Computed values

amorphous As30Ge24Te26Se20 | r²SCAN+rVV10 (remark: a learned potential made the glass; its conductivities tend to be high) | Cahill-Watson-Pohl minimum thermal conductivity at T = 300 K 0.29 W m⁻¹ K⁻¹ | high-T Cahill-Watson-Pohl minimum thermal conductivity 0.30 W m⁻¹ K⁻¹ | longitudinal speed of sound 2.45 km/s | shear sound velocity 1.34 km/s
Hf0.75Sr0.19Al0.06O1.124N0.437 glass | r²SCAN+rVV10 (remark: a learned potential made the glass) | Cahill-Watson-Pohl minimum thermal conductivity at T = 300 K 0.83 W m⁻¹ K⁻¹ | high-T Cahill-Watson-Pohl minimum thermal conductivity 0.91 W m⁻¹ K⁻¹ | longitudinal speed of sound 4.61 km/s | shear sound velocity 2.41 km/s